First-principles data

Q: What does r2SCAN give for Y3Mg3PtCuAg in P-6?
A: The hull distance is 0.0 meV/atom, the atomization energy per atom is 3.84 eV per atom, the DOS at EF is 0.79 per eV per atom, the γ_band is 16.83 mJ/(mol K²), the D_calc is 5.90 g/cm^3 and the ΔHf (incl. SOC) is -0.514 eV per atom.

Task: estimate the r2SCAN result for Zn4Cu15Pt in P4/mmm.
Answer: hull distance 22 meV/atom, atomization energy per atom 3.59 eV per atom, DOS at EF 0.28 per eV per atom, γ_band 13.4 mJ/(mol K²), D_calc 9.73 g/cm^3 and ΔHf (incl. SOC) -0.087 eV per atom

Q: What does r2SCAN give for La2FeAl in Cm?
A: The hull distance is 230 meV/atom, the atomization energy per atom is 4.05 eV per atom, the DOS at EF is 0.47 per eV per atom, the γ_band is 4.44 mJ/(mol K²) and the D_calc is 5.36 g/cm^3.

Task: estimate the r²SCAN+U result for Co2AcCs2O6 in R-3m.
Answer: hull distance 136 meV/atom, DOS at EF 0.40 per eV per atom, γ_band 10.3 mJ/(mol K²), D_calc 5.13 g/cm^3 and ΔHf (incl. SOC) -1.785 eV per atom